DFT results

ZnSnBiSb (R3m) | r²SCAN+rVV10 | unit cell volume (hexagonal axes, Z = 3): 389.9 Å³ | volume per atom: 32.49 Å³
beta-plumbic oxide (P42/mnm) | PET-OMAD-S (machine-learned potential) | unit cell volume (6 atoms): 85.83 Å³